First-principles data

| formula | space group | functional | remark | energy of mixing from NaCl and NaI in the Fm-3m structure [meV/atom] |
|---|---|---|---|---|
| Na2ICl | P4/mmm | PBE | doubtful: the cell and its end members may not have kept one structure | 60.22 |